When CrO(SO4) in Pnma is calculated with r2SCAN+U, the quadrupole coupling size (S) is 2.05 MHz and the highest NQR line (S) is 1.11 MHz.